First-principles data

## K2NiF4-type Ba2RuO4 (I4/mmm)
r²SCAN+DMFT at 600 K with no U on the anions, paramagnetic, from the conductivity under 0.5 eV results
DMFT plasma energy from the partial conductivity sum rule with a cutoff of 0.5 eV: 2.54 eV

## Hf2Co2SnSb (I-42d, No. 122)
r²SCAN+DMFT at 600 K with no U on the anions and a fixed double counting, paramagnetic, from the conductivity under 0.5 eV results
DMFT plasma energy from the partial conductivity sum rule with a cutoff of 0.5 eV: 2.98 eV

## CeFe2GeC (Cmcm, No. 63)
r²SCAN+DMFT at 600 K with a fixed double counting and no 4f levels on trivalent Ce, paramagnetic, from the conductivity under 0.5 eV results
DMFT plasma energy from the partial conductivity sum rule with a cutoff of 0.5 eV: 3.29 eV

## Ag2NiO2 (C2/m)
r²SCAN+DMFT at 600 K with no U on the anions, paramagnetic, from the conductivity under 0.5 eV results
DMFT plasma energy from the partial conductivity sum rule with a cutoff of 0.5 eV: 4.04 eV